Computed values

Calculations on Ta3Mn (space group P4/mmm) with r2SCAN meta-GGA yield an average partial charge on tantalum by Bader partitioning of 0.23 e and an average partial charge on manganese by Bader partitioning of -0.68 e.
With r2SCAN+rVV10, we obtain for CsBiSnBr6 (space group P312) an average partial charge on cesium by Bader partitioning of 0.87 e, an average partial charge on bismuth by Bader partitioning of 1.54 e, an average partial charge on tin by Bader partitioning of 1.21 e and an average partial charge on bromine by Bader partitioning of -0.60 e.
Calculations on RbTlBr4 (space group Pnna) with r2SCAN+rVV10 yield an average partial charge on rubidium by Bader partitioning of 0.85 e, an average partial charge on thallium by Bader partitioning of 1.09 e and an average partial charge on bromine by Bader partitioning of -0.49 e.
With r2SCAN meta-GGA, we obtain for SrNbTeO6 (space group P-31c) an average partial charge on strontium by Bader partitioning of 1.72 e, an average partial charge on niobium by Bader partitioning of 2.76 e, an average partial charge on tellurium by Bader partitioning of 2.97 e and an average partial charge on oxygen by Bader partitioning of -1.24 e.
Calculations on C6H14F2MoN2O4 (space group C2/c) with r2SCAN+rVV10 yield an average partial charge on nitrogen by Bader partitioning of -1.32 e, an average partial charge on hydrogen by Bader partitioning of 0.08 e, an average partial charge on molybdenum by Bader partitioning of 2.86 e, an average partial charge on carbon by Bader partitioning of 0.70 e, an average partial charge on oxygen by Bader partitioning of -1.06 e and an average partial charge on fluorine by Bader partitioning of -0.68 e.
Calculations on LaAuZnP2 (space group P3m1) with r2SCAN meta-GGA yield an average partial charge on lanthanum by Bader partitioning of 1.67 e, an average partial charge on gold by Bader partitioning of -0.34 e, an average partial charge on zinc by Bader partitioning of 0.67 e and an average partial charge on phosphorus by Bader partitioning of -1.00 e.
Calculations on TiW5Cr6 (space group Immm) with r2SCAN meta-GGA yield an average partial charge on titanium by Bader partitioning of 1.23 e, an average partial charge on tungsten by Bader partitioning of -0.39 e and an average partial charge on chromium by Bader partitioning of 0.12 e.
With r2SCAN+U, we obtain for NiV2O4(SeO3)2 (space group P-1) an average partial charge on nickel by Bader partitioning of 1.45 e, an average partial charge on vanadium by Bader partitioning of 2.33 e, an average partial charge on selenium by Bader partitioning of 2.15 e and an average partial charge on oxygen by Bader partitioning of -1.04 e.